Calculated properties

P1 Sn1 Te3 (space group Pc) / r²SCAN+rVV10 / energy above hull 75 meV/atom / cohesive energy 2.95 eV/atom / density 5.62 g/cm³ / formation energy with spin-orbit coupling -0.037 eV/atom [experiment: P1 Sn1 Te3 (phase not stated): density = 6.18 g/cm³]
Li4CeY3Se8 (lithium cerium yttrium selenide) (space group R-3m) / r2SCAN / energy above hull 4 meV/atom / cohesive energy 4.63 eV/atom / density 4.66 g/cm³